DFT results

At the r2SCAN level, Cs₇Ag₄ (#164) shows a unit cell volume (Z = 2) of 1826 Å³.

According to PBEsol, ScHfAg₂ (#123) has a unit cell volume of 76.48 Å³ and a number of formula units Z of 1.

At the SevenNet-0 (machine-learned potential) level, WMo₂ (#63) shows a volume of the conventional unit cell of 192.8 Å³ and a number of atoms in the cell of 12.

At the r2SCAN level, YPt2Ge2 (I4/mmm) shows a unit-cell volume (10 atoms) of 185.0 Å³.